Simulation summary

formula  symmetry  theory  result
cubic NiCd3  Pm-3m, cubic  PBEsol  cell volume V 68.31 Å³; number of atoms in the cell 4
B1 LiCl  -  PBEsol  cell volume V 131.7 Å³; number of atoms in the cell 8; volume per atom 16.47 Å³
orthorhombic Ti3Rh6Sn2Ge  Immm, orthorhombic  SG4  cell volume V (24 atoms) 355.7 Å³
RbCrVO3F3  P3  r²SCAN+U  cell volume V (9 atoms) 139.5 Å³
B1 HfC  -  r²SCAN  cell volume V (8 atoms) 99.93 Å³
trigonal TiWS2Se2  P-3m1, trigonal  rVV10  cell volume V 246.6 Å³; number of formula units Z 2
tetragonal HfZrMoRh  P4mm, tetragonal  HSE06  cell volume V 71.05 Å³; number of formula units Z 1; volume per atom 17.76 Å³
Cu2ZnTcO6  P-1  r²SCAN  cell volume V (Z = 2) 228.2 Å³
hexagonal Cs5NiPt3  P-62m, hexagonal  r²SCAN  cell volume V (9 atoms) 361.8 Å³; volume per atom 40.20 Å³
monoclinic KZrNO5  C2/c, monoclinic  optPBE-vdW  cell volume V 409.2 Å³; number of formula units Z 4; volume per atom 12.79 Å³
orthorhombic Co3B  Pnma, orthorhombic  PBE  cell volume V (16 atoms) 149.9 Å³
monoclinic Ge4SnSTe2Se2  C2/m, monoclinic  r²SCAN  cell volume V (20 atoms) 504.2 Å³
trigonal PbCdS2  P3m1, trigonal  PBE  cell volume V (Z = 1) 122.8 Å³
orthorhombic SiGe7  Pmm2, orthorhombic  PBEsol+D3(BJ)  cell volume V 353.5 Å³; number of formula units Z 2
SrCaTiZrO6  F-43m  MACE-MPA-0 (machine-learned potential)  cell volume V 529.8 Å³; number of formula units Z 4
monoclinic Hg(HF)(OH)F  P21, monoclinic  r²SCAN+rVV10  cell volume V 269.8 Å³; number of atoms in the cell 24
hexagonal SrNi  P63/mmc, hexagonal  r²SCAN+rVV10  cell volume V (8 atoms) 225.0 Å³; volume per atom 28.13 Å³
monoclinic Y2MgMnO6  P21/c, monoclinic  PBE  cell volume V (20 atoms) 222.4 Å³
tetragonal CaMg2NAs  P4/mmm, tetragonal  r²SCAN+D3(BJ)  cell volume V (Z = 1) 84.16 Å³; volume per atom 16.83 Å³
Cs3SO4H  P-43m  PBEsol  cell volume V (Z = 1) 208.3 Å³
rhombohedral MgLa2TaO6  R-3, rhombohedral  PET-MAD-S 1.6 (machine-learned potential)  cell volume V (hexagonal axes, Z = 3) 377.5 Å³
c-BN  -  PBEsol  cell volume V 46.95 Å³; number of formula units Z 4; volume per atom 5.868 Å³
tetragonal TiNbZn2  P4/mmm, tetragonal  OFR2  cell volume V 60.81 Å³; number of atoms in the cell 4
α-O  C2/m, monoclinic  HSE06+D3  cell volume V (4 atoms) 75.51 Å³
ZnTa2O6  C2/m  MS-B86bl  cell volume V 227.5 Å³; number of atoms in the cell 18
rhombohedral Ti2NbTa2C5  R3m, rhombohedral  MACE-MPA-0 (machine-learned potential)  cell volume V (hexagonal axes) 324.6 Å³; number of formula units Z 3; volume per atom 10.82 Å³
trigonal Sc3In2GaN6  P3m1, trigonal  PET-MAD-S 1.6+D3(BJ) (machine-learned potential)  cell volume V 169.4 Å³; number of formula units Z 1
triclinic PtCu4Ni2  P-1, triclinic  r²SCAN  cell volume V (Z = 1) 82.27 Å³
BaAg2GeS3Se  P21  PET-OMat-S (machine-learned potential)  cell volume V 409.3 Å³; number of formula units Z 2
orthorhombic YAl3N4  Cmmm, orthorhombic  PBE  cell volume V (16 atoms) 162.7 Å³
tetragonal KScO2  I-42d, tetragonal  r²SCAN  cell volume V 283.0 Å³; number of formula units Z 4; volume per atom 17.69 Å³
calcite-type VBO3  R-3c  r²SCAN  cell volume V (hexagonal axes, 30 atoms) 268.2 Å³; volume per atom 8.940 Å³